Calculated properties

When Pmn21 Cu2HgSiSe4(110) on P-3m1 BaMg2Sb2(0001) is calculated with r2SCAN+rVV10 with HSE06 band edges, the valence band offset ΔEv (positive if lower in BaMg2Sb2) is -0.541 eV and the conduction band offset ΔEc (positive if lower in BaMg2Sb2) is -0.667 eV.